DFT results

Within r2SCAN+rVV10 with HSE06 band edges, a Li-site vacancy in TlLiHPO3 (C2, #5) (in equilibrium with the host's decomposition products) (remark: further charges may be stable) is found to have a formation energy for E_F in the middle of the band gap of 0.96 eV.
Within r2SCAN, Co5In (Cmmm) is found to have a real relative permittivity (n² − k²) at 633 nm of -11 and an imaginary dielectric function ε_2(633 nm) of 16.
Within r2SCAN, PdZr6Ge2 (P-62m, #189) is found to have a Fermi-level DOS projected onto Zr 4d orbitals (per eV per Zr atom) of 1.03, a Fermi-level DOS projected onto Pd 4d orbitals (per eV per Pd atom) of 0.18, a Fermi-level DOS projected onto Ge 4s orbitals (per eV per Ge atom) of 0.008 and a Fermi-level DOS projected onto Ge 4p orbitals (per eV per Ge atom) of 0.13.
Hf3Zr2TiPd6 (Cmm2) was studied in PET-MAD-S 1.6 (machine-learned potential) (remark: without LO-TO splitting), where its highest Γ-point phonon frequency equals 221 cm⁻¹.
CaCd2PdPt (Cmcm) was studied in HSEsol, where its cell volume per atom equals 21 Å³/atom.
Ni3Au3Te8 (R-3m) was studied in r2SCAN+rVV10, where its Fermi-level DOS projected onto Ni 3d orbitals (per eV per Ni atom) equals 0.62, its Fermi-level DOS projected onto Au 5d orbitals (per eV per Au atom) equals 0.20, its Fermi-level DOS projected onto Te 5s orbitals (per eV per Te atom) equals 0.029 and its Fermi-level DOS projected onto Te 5p orbitals (per eV per Te atom) equals 0.61.
Within SevenNet-l3i5 (machine-learned potential), Ru7V (P-6m2, #187) is found to have a C44 of 64.92 GPa, a polycrystalline Poisson's ratio ν (Hill average) of 0.382, a v_L (polycrystal) of 6.093 km s⁻¹, a transverse wave speed c_T in a polycrystalline solid of 2.659 km s⁻¹ and a θ_D from elastic constants of 372.0 K.
Within PBEsol+SOC, ZrTaN (P4/nmm) is found to have a λ_e-ph of 0.47, a Σλ_ν/λ for the three lowest phonon branches (ν = 1–3) of 30 %, a superconducting transition temperature of 1.1 K, a superconducting critical temperature T_c (anisotropic calculation) of 2.8 K, a McMillan T_c of 1.4 K and a Tc (Allen-Dynes) of 1.4 K.
Within r2SCAN+SOC, free holes in BaNpO4(OH)·H2O (P-1, #2) (remark: The undoped crystal's own electrons and holes change the coefficient by 10 μV/K or more up to 10¹⁸ per cm³ at 900 K, and the second set's often at heavier doping and lower temperature too. Those values hang on the gap, and on giving electrons and holes the same relaxation time. r2SCAN usually makes a gap too narrow. HSE06 gives these bands a gap of 3.18 eV; The holes are so heavy that they may hop rather than move in bands, which the calculation assumes) is found to have a maximum PF/τ at 300 K of 5.1 ×10¹⁰ W/(m K² s), a maximum PF/τ at 600 K of 5.3 ×10¹⁰ W/(m K² s) and a maximum PF/τ at 900 K of 4.8 ×10¹⁰ W/(m K² s).
MoWTaP3 (Cm, #8) was studied in r2SCAN, where its cell volume per atom equals 15 Å³/atom.
ordered ScIn0.2Al0.8 (P4/mmm, #123) was studied in r2SCAN, where its mean atoms-in-molecules (AIM) charge on Sc equals 1.28 e, its mean atoms-in-molecules (AIM) charge on In equals -1.23 e and its mean atoms-in-molecules (AIM) charge on Al equals -1.30 e.
Within r2SCAN+rVV10, P213 CoSi(110) on Pnma LaYO3(001) (remark: this method failed a lab check: work of separation) is found to have a work of interfacial separation of 1.90 J/m^2.